First-principles data

compound, space group, case, theory, remark, result
Au-In compound Au6In, "P4/mmm, tetragonal", -, r2SCAN, -, electric field gradient (EFG) V_zz at indium nuclei 1.24 ×10²¹ V/m²; EFG asymmetry parameter η at the In site 0.00; In NQCC (absolute value) 23.2 MHz; maximum indium nuclear quadrupole resonance (NQR) frequency 3.86 MHz
CsMgAgSe2, Cmme, -, r2SCAN, -, hole eff. mass (directional harmonic avg.) 0.792 m0
Ag2HgGeTe2Se2, C2, "(100) surface, ending in Ag over Te", r2SCAN+rVV10, -, theoretical forbidden gap width at the crystal surface 0.23 eV
RbCd2F6, P-31m, -, r2SCAN, -, volume-specific absorption cross-section σ_abs/V of a small sphere in H₂O (400–700 nm) 12 μm²/μm³; volume-specific absorption cross-section σ_abs/V of a small sphere in H₂O (700–1350 nm) 11 μm²/μm³
L10 FePd, "P4/mmm, tetragonal", 300 K, r2SCAN, -, median mean free path of heat carriers 9.1 nm; median v_g (heat carriers) 2.7 km/s; median τ of heat-carrying phonons 3.3 ps
BaIn2(P2O7)2, "C2/c, monoclinic", -, r2SCAN, -, average Bader charge of Ba 1.72 e; average Bader charge of In 2.15 e; average Bader charge of P 3.88 e; average Bader charge of O -1.54 e
Ti-Ta-Rh compound TiTa2Rh, "P4mm, tetragonal", -, r2SCAN, "metallic, and in good metals electrons carry most of the heat", B/G ratio 3.17; compressional wave velocity 4.71 km/s; S-wave velocity V_S 2.22 km/s; Debye sound velocity v_D 2.50 km/s; Debye temp. 292 K; minimum lattice thermal conductivity κ_min 0.79 W m-1 K-1
FrLaZnSe3, Cmcm, -, r2SCAN+rVV10 shifted to the HSE06 gap, -, n_a(589 nm) 2.44; index of refraction along b at a wavelength of 589 nm 2.31; n_c(589 nm) 2.45
NbNiB2, Pnma, "(001) surface, 4.1 Å film", HSE06, -, theoretical E_gap 0.00 eV
Zr2Pd in contact with InP(001), -, -, r2SCAN, -, specific interface energy γ_i -0.93 J m⁻²
Rh-Ir-Pt compound Rh14IrPt, "Amm2, orthorhombic", -, r2SCAN, -, "plasma energy ħω_p 6.60 eV; root-mean-square Fermi velocity 4.16 ×10⁵ m/s; figure of merit ρ_0λ 5.23 ×10⁻¹⁶ Ω m²; ω_p,min 6.36 eV; maximum plasma energy ħω_p 6.73 eV; ρλ product along the best axis 5.11 ×10⁻¹⁶ Ω m²"
Ba-Sr-Au compound Ba8SrAu4, "C2/m, monoclinic", -, r2SCAN, -, bulk elastic modulus 14 GPa
K2Pd(SCN)4, "P2_1/c, monoclinic", -, r2SCAN shifted to the HSE06 gap, -, direct-transition absorption onset at α = 1 × 10⁴ cm⁻¹ 2.96 eV; theoretical onset–gap separation (E_onset − E_gap) 0.09 eV; direct-transition absorption onset at α = 10 × 10⁴ cm⁻¹ 3.62 eV; α_direct at λ = 589 nm 0.00 per μm; limiting efficiency of a 0.5-micrometre-thick solar cell based on the direct absorption spectrum 4.4 %
ordered Cs0.5K1.5S, "P-4m2, tetragonal", -, r2SCAN+rVV10, -, shortest K–S bond length 3.21 Å; shortest Cs–S bond length 3.35 Å
C18H13BrO2S, "P2_1, monoclinic", -, r2SCAN+rVV10, -, convex hull distance ΔE_hull 227 meV per atom; atomization energy per atom 5.18 eV/atom; density 1.73 g cm⁻³
Sr3GeO, "Pnma, orthorhombic", "nitrogen atom occupying a germanium lattice site, in the growth limit that most favours this defect", r2SCAN+rVV10 with HSE06 band edges, -, defect formation energy at mid-gap 2.00 eV